Simulation summary

compound & symmetry & method & result & experimental value \\
\hline
MgCd2O3 & P-3m1 & r²SCAN & energy above the convex hull 52 meV/atom; cohesive energy Ec 3.84 eV per atom; mass density 6.97 g/cm^3 & - \\
Cs3LuV2O8 & P21/m & r²SCAN & energy above the convex hull 0.0 meV/atom; cohesive energy Ec 5.53 eV per atom; mass density 5.08 g/cm^3 & - \\
Sr3Ca3TiS8 & R-3m & r2SCAN+rVV10 & energy above the convex hull 55 meV/atom; cohesive energy Ec 5.04 eV per atom; mass density 3.00 g/cm^3 & - \\
C4H4N4O8 & P-1 & r2SCAN+rVV10 & energy above the convex hull 828 meV/atom; cohesive energy Ec 4.26 eV per atom; mass density 1.95 g/cm^3 & - \\
Pu2(CN2)3 & C2/m & r²SCAN & energy above the convex hull 0.0 meV/atom; cohesive energy Ec 6.03 eV per atom; mass density 6.59 g/cm^3; formation energy with SOC -0.740 eV per atom & - \\
YInSnCl6 & P312 & r2SCAN+rVV10 & energy above the convex hull 63 meV/atom; cohesive energy Ec 3.83 eV per atom; mass density 3.11 g/cm^3; formation energy with SOC -1.783 eV per atom & - \\
C6H14N4O6Zn & P-1 & r2SCAN+rVV10 & energy above the convex hull 66 meV/atom; cohesive energy Ec 4.44 eV per atom; mass density 1.86 g/cm^3 & - \\
BiCrS2 & P2/c & r²SCAN & energy above the convex hull 0.0 meV/atom; cohesive energy Ec 3.68 eV per atom; mass density 6.14 g/cm^3; formation energy with SOC -0.742 eV per atom & - \\
KAlW2O8 & P-3m1 & r²SCAN & energy above the convex hull 11 meV/atom; cohesive energy Ec 6.15 eV per atom; mass density 4.96 g/cm^3; formation energy with SOC -2.545 eV per atom & - \\
C4H8Cl3MnN & Cmc21 & r2SCAN+rVV10 & energy above the convex hull 133 meV/atom; cohesive energy Ec 4.12 eV per atom; mass density 1.94 g/cm^3 & - \\
Sr2Cu3O5 & Immm & r²SCAN & energy above the convex hull 46 meV/atom; cohesive energy Ec 4.61 eV per atom; mass density 5.99 g/cm^3 & - \\
LiBaInBr4 & P21/m & r2SCAN+rVV10 & energy above the convex hull 58 meV/atom; cohesive energy Ec 3.52 eV per atom; mass density 4.41 g/cm^3 & - \\
LiTlCeSe3 & P21/m & r2SCAN+rVV10 & energy above the convex hull 67 meV/atom; cohesive energy Ec 4.10 eV per atom; mass density 5.83 g/cm^3; formation energy with SOC -1.341 eV per atom & - \\
RuSi4P4 & P1 & r²SCAN & energy above the convex hull 0.0 meV/atom; cohesive energy Ec 4.69 eV per atom; mass density 3.70 g/cm^3 & - \\
Rb2GeTeSe2 & C2/m & r2SCAN+rVV10 & energy above the convex hull 5 meV/atom; cohesive energy Ec 3.21 eV per atom; mass density 4.11 g/cm^3; formation energy with SOC -0.935 eV per atom & - \\
TlMnNpTe3 & P21/m & r2SCAN+rVV10 & energy above the convex hull 18 meV/atom; cohesive energy Ec 3.89 eV per atom; mass density 7.05 g/cm^3; formation energy with SOC -0.789 eV per atom & - \\
NaPb2InCl8 & P2/m & r2SCAN+rVV10 & energy above the convex hull 55 meV/atom; cohesive energy Ec 3.23 eV per atom; mass density 4.08 g/cm^3; formation energy with SOC -1.471 eV per atom & - \\
Ba9Ca3Mo4N16 & P21 & r²SCAN & energy above the convex hull 8 meV/atom; cohesive energy Ec 5.00 eV per atom; mass density 5.15 g/cm^3 & - \\
LaCrPuO6 & P-31c & r²SCAN & energy above the convex hull 152 meV/atom; cohesive energy Ec 6.01 eV per atom; mass density 6.92 g/cm^3; formation energy with SOC -2.972 eV per atom & - \\
RbK2PbF8 & P2/m & r²SCAN & energy above the convex hull 44 meV/atom; cohesive energy Ec 3.47 eV per atom; mass density 3.69 g/cm^3; formation energy with SOC -2.422 eV per atom & - \\
RbLi2CuSe2 & I4/mmm & r2SCAN+rVV10 & energy above the convex hull 62 meV/atom; cohesive energy Ec 3.32 eV per atom; mass density 3.67 g/cm^3 & - \\
Na2SnHBr5 & Cmc21 & r2SCAN+rVV10 & energy above the convex hull 75 meV/atom; cohesive energy Ec 2.80 eV per atom; mass density 3.88 g/cm^3; formation energy with SOC -1.071 eV per atom & - \\
K(H2SeO3)(HSeO3) & P21/c & r2SCAN+rVV10 & energy above the convex hull 0.0 meV/atom; cohesive energy Ec 3.67 eV per atom; mass density 3.25 g/cm^3 & K(H2SeO3)(HSeO3) (I, Pbcn): density 3.08 g/cm³ (298 K, X-ray) \\
Sr2YbSbBr3 & P4/mmm & r2SCAN+rVV10 & energy above the convex hull 73 meV/atom; cohesive energy Ec 3.84 eV per atom; mass density 4.78 g/cm^3; formation energy with SOC -1.912 eV per atom & - \\